First-principles data

Q: What does DFT (r2SCAN) give for NiPd3Au2 [Cmmm]?
A: The cohesion energy is 4.00 eV per atom and the ρ is 14.08 g cm⁻³.

Task: estimate the r2SCAN+rVV10 result for InTa4Te8 [F-43m].
Answer: cohesion energy 4.71 eV per atom and formation energy with SOC -0.401 eV per atom

Task: estimate the r2SCAN+rVV10 result for Ag9O2F14 [P1].
Answer: cohesion energy 3.01 eV per atom and ρ 6.16 g cm⁻³

Q: What does AFQMC give for Ba2HFBr2 [P-4m2]?
A: The cohesion energy is 4.208 eV per atom.

Q: What does DFT (r2SCAN) give for Sr5La [Amm2]?
A: The cohesion energy is 2.09 eV per atom and the ρ is 3.02 g cm⁻³.

Q: What does DFT (r2SCAN) give for BaSr14Ca [P4/mmm]?
A: The cohesion energy is 1.81 eV per atom and the ρ is 2.63 g cm⁻³.

Task: estimate the DFT (r2SCAN) result for Ba3Pd6Al2 [Im-3m].
Answer: cohesion energy 4.06 eV per atom and ρ 7.40 g cm⁻³

Task: estimate the DFT (r2SCAN) result for Ce2OsRhAs2O2 [P-4m2].
Answer: cohesion energy 6.14 eV per atom, ρ 9.04 g cm⁻³ and formation energy with SOC -2.014 eV per atom

Task: estimate the DFT (r2SCAN) result for Li2UNpN4 [I-4m2].
Answer: cohesion energy 5.36 eV per atom, ρ 8.58 g cm⁻³ and formation energy with SOC -1.394 eV per atom

Q: What does r2SCAN+rVV10 give for Ba2CuAg [R3m]?
A: The cohesion energy is 3.04 eV per atom and the ρ is 4.89 g cm⁻³.

Task: estimate the AFQMC result for alpha-CaF2.
Answer: cohesion energy 5.446 eV per atom
When it is measured, the cohesive energy is 374 kcal/mol, or 5.41 eV per atom.

Task: estimate the r2SCAN+rVV10 result for Rb2PaNp2S6 [C2/m].
Answer: cohesion energy 5.27 eV per atom, ρ 5.24 g cm⁻³ and formation energy with SOC -1.884 eV per atom

Task: estimate the DFT (r2SCAN) result for LaY2Mg2 [Cmcm].
Answer: cohesion energy 3.19 eV per atom and ρ 4.00 g cm⁻³

Task: estimate the DFT (r2SCAN) result for LiBa3Pu2O9 [Cm].
Answer: cohesion energy 5.61 eV per atom, ρ 7.53 g cm⁻³ and formation energy with SOC -3.021 eV per atom